Cl4CsTl3 (#123) was studied in r²SCAN+rVV10, where its calculated E_g equals 2.90 eV.
GaH4Li (#63) was studied in PBEsol, where its calculated E_g equals 4.09 eV.
AlSiSr (#187) was studied in PBE+D3(BJ), where its calculated E_g equals 0.00 eV. Measurements on AlSiSr (phase not stated) find a band gap of 0 eV (a metal, no gap).
LiS2Sc (#166) was studied in LAK, where its calculated E_g equals 2.11 eV.
Within PBE, NiAs-type CuSn (#194) (+2.4% biaxial strain in the (0001) plane, other dimensions held) is found to have a calculated E_g of 0.00 eV.
Within HSE06, O6PbTa2 (#38) is found to have a calculated E_g of 3.56 eV.
Within r²SCAN+rVV10, H8Li2Ru (#121) is found to have a calculated E_g of 4.09 eV.
NSeTa (#198) was studied in HSE06, where its calculated E_g equals 2.00 eV.
Within HSE06, Ba2I2O (#72) is found to have a calculated E_g of 4.02 eV.
Cl4FPa (#2) was studied in HSE06, where its calculated E_g equals 3.93 eV.
Within r2SCAN, Co2MgY2 (#127) is found to have a calculated E_g of 0.00 eV.
AgBrOPb (#129) was studied in HSE06, where its calculated E_g equals 1.19 eV.